Computed values

Q: What does GFN1-xTB (tight binding) give for Ge5Si3 in P3m1?
A: The cell volume is 373.4 Å³ and the number of formula units Z is 2.

Q: What does SevenNet-0 (machine-learned potential) give for Ru2CO in I41/amd?
A: The conventional cell volume (16 atoms) is 169.9 Å³ and the volume per atom is 10.62 Å³.

Q: What does AM05 give for HgMnSSe in R3m (remark: doubtful: it relaxed to a cell whose proportions differ from the given one's by over 8%)?
A: The cell volume (hexagonal axes, 12 atoms) is 225.9 Å³ and the volume per atom is 18.82 Å³.

Task: estimate the r2SCAN+U result for Li4Fe3GaO8 in R-3m.
Answer: conventional cell volume (hexagonal axes, Z = 3) 435.4 Å³

Q: What does GGA-PBEsol give for Ba2AuAs in R-3m?
A: The unit cell volume (hexagonal axes, 12 atoms) is 429.2 Å³ and the volume per atom is 35.77 Å³.

Task: estimate the GGA-PBE result for TiRuNiSi2 in I-4m2.
Answer: cell volume V (Z = 2) 141.0 Å³

Task: estimate the HSE result for Sc7Ni2Te2 in Imm2.
Answer: unit cell volume (22 atoms) 473.6 Å³

Q: What does SevenNet-0 (machine-learned potential) give for Sc2GaN3 in Immm?
A: The unit cell volume is 131.4 Å³ and the number of formula units Z is 2.

Q: What does r²SCAN give for Sr2CaPt2 in Immm?
A: The unit cell volume (10 atoms) is 277.9 Å³ and the volume per atom is 27.79 Å³.

Task: estimate the GGA-PBEsol result for 3R-CaGe2.
Answer: volume of the unit cell (hexagonal axes, Z = 3) 210.6 Å³

Task: estimate the r²SCAN result for CuFe3TiS4 in P-43m.
Answer: volume of the conventional unit cell 158.0 Å³ and number of formula units Z 1

Task: estimate the HSE06+D3(BJ) result for C4H10F4GeS2 in P21/c.
Answer: unit cell volume 854.2 Å³ and number of atoms in the cell 84

Task: estimate the mBEEF result for NaPd2H in Fd-3m.
Answer: cell volume 497.7 Å³ and number of formula units Z 8

Q: What does r²SCAN give for KSr15MgAl7Nb8O46(O2) in Cm?
A: The unit cell volume (Z = 2) is 1923 Å³ and the volume per atom is 12.02 Å³.

Task: estimate the r2SCAN+U result for NiMnO2 in Pmmn.
Answer: volume of the unit cell 80.00 Å³ and number of formula units Z 2

Task: estimate the r²SCAN result for CaAg2Ga3 in P6/mmm.
Answer: unit cell volume 114.8 Å³ and number of atoms in the cell 6